Computed values

V₂TaMgO₆ (P1) was studied in r2SCAN+U shifted to the HSE06 gap, where its calculated blueshift of the absorption onset from the bandgap equals 0.11 eV, its direct absorption edge (α = 10 μm⁻¹) equals 1.58 eV, its optical absorption coefficient for vertical transitions at a wavelength of 589 nm equals 0.00 per μm and its ideal solar cell efficiency for a 0.5 μm thick absorber with direct absorption only equals 18.6 %.
Ti2V2Mo3 (R-3m) was studied in r²SCAN, where its number of electrons in occupied 3d states per Ti atom equals 2.9, its centroid of the occupied Ti 3d PDOS (EF = 0) equals -1.65 eV, its number of electrons in occupied 3d states per V atom equals 3.9, its centroid of the occupied V 3d PDOS (EF = 0) equals -1.51 eV, its number of electrons in occupied 4d states per Mo atom equals 5.4 and its centroid of the occupied Mo 4d PDOS (EF = 0) equals -2.21 eV.
BiAgCa₄ (C2/c) was studied in HSE06, where its calculated band gap equals 0.00 eV.
Within r2SCAN+SOC, ZrHfCN (I4₁md) is found to have a formation energy per atom of -1.58 eV/atom.